AuYSrTeSe₂ [Cmcm, no. 63] by r2SCAN+rVV10 -> mean Bader basin volume (Sr) 19.8 Å³, mean Bader basin volume (Y) 15.4 Å³, mean Bader basin volume (Au) 24.1 Å³, mean Bader basin volume (Te) 37.0 Å³, mean Bader basin volume (Se) 33.9 Å³
junction between AlAs and GaAsP (12.5% P), strained to GaAs (110) by HSE06 + spin-orbit coupling -> electron barrier from the first layer into the second -0.044 eV, hole barrier from the first layer into the second -0.538 eV, computed first layer's gap 1.969 eV, computed second layer's gap 1.387 eV
intermetallic TaNb₃W₂Mo₆ [Immm, no. 71] by DFT-r2SCAN -> width of hyperbolic range 0.00 eV, mean interband ε2 from 800 to 2500 nm 39
ZnMn2O4 [I41/amd], at 300 K by r2SCAN+U -> frequency below which heat is carried (50%) 73 cm-1, frequency below which heat is carried (90%) 245 cm-1